formula & symmetry & functional & plasma frequency ω$_p$ [eV] & RMS Fermi velocity [×10⁵ m/s] & ρλ [×10⁻¹⁶ Ω m²] & minimum unscreened plasma frequency [eV] & Drude plasma energy (maximum over directions) [eV] & product of bulk resistivity and mean free path (ρ$_{0λ}$) along the optimal axis [×10⁻¹⁶ Ω m²] \\
\hline
CuInSe$_2$ (copper indium selenide) & No. 156 & r2SCAN+rVV10 & 0.72 & 2.01 & 219 & 0.63 & 0.76 & 186 \\
Y$_3$InAl & No. 63 & DFT-r2SCAN & 2.65 & 3.62 & 27.2 & 1.68 & 3.02 & 21.5 \\